Pb3Sb8S15 (C2/c)
functional: r²SCAN+rVV10
energy spacing of the two uppermost valence bands: 0.00 eV

KAgMgBr4 (P21/m)
functional: r²SCAN+rVV10
energy spacing of the two uppermost valence bands: 0.00 eV

AsCl2Ir (P3m1)
functional: r²SCAN+rVV10
energy spacing of the two uppermost valence bands: 0.04 eV

CsBeVO4 (Pnma)
functional: r²SCAN
energy spacing of the two uppermost valence bands: 0.00 eV

AcO6TeTl (P-31c)
functional: r²SCAN
energy spacing of the two uppermost valence bands: 0.00 eV

Cs2SnO12H6 (P-3)
functional: r²SCAN+rVV10
energy spacing of the two uppermost valence bands: 0.00 eV

C12H12N2O7 (P2_12_12)
functional: r²SCAN+rVV10
energy spacing of the two uppermost valence bands: 0.00 eV

silver tantalum selenide (Ag3TaSe4) (P-43m)
functional: r²SCAN+rVV10
energy spacing of the two uppermost valence bands: 0.00 eV

Ca2N6Si2Sr3 (C2/c)
functional: r²SCAN
energy spacing of the two uppermost valence bands: 0.08 eV

Br2ClPZn3 (Pm)
functional: r²SCAN+rVV10
energy spacing of the two uppermost valence bands: 0.39 eV

copper scandium sulfide (CuScS2) (Pnma)
functional: r²SCAN
energy spacing of the two uppermost valence bands: 0.00 eV

calcium tantalum tungsten nitride (Ca2TaWN5) (Cmc2_1)
functional: r²SCAN
energy spacing of the two uppermost valence bands: 0.15 eV

B2BaO5Sr (P2_1/c)
functional: r²SCAN
energy spacing of the two uppermost valence bands: 0.00 eV

sodium strontium gallium arsenide (Na3Sr3GaAs4) (P6_3mc)
functional: r²SCAN+rVV10
energy spacing of the two uppermost valence bands: 0.16 eV

C15H10F6S2 (P-1)
functional: r²SCAN+rVV10
energy spacing of the two uppermost valence bands: 0.03 eV

potassium thallium chloride (KTl4Cl5) (Immm)
functional: r²SCAN+rVV10
energy spacing of the two uppermost valence bands: 0.21 eV